Computed values

With DFT (r2SCAN), we obtain for rhombohedral LiTi6C5O2 (R3m) a magnetic moment of 0.00 μB/formula unit. Calculations on hexagonal WRu3Co2 (P-6m2) with rMS-RPBEl (remark: another spin order may be lower) yield a magnetic moment of 2.89 μB/formula unit. Calculations on B2 FeCo with DFT (PBEsol) yield a magnetic moment of 4.51 μB/formula unit. With hybrid DFT (HSE06), we obtain for rhombohedral Co2NiPt2 (R3m) (remark: another spin order may be lower) a magnetic moment of 6.34 μB/formula unit.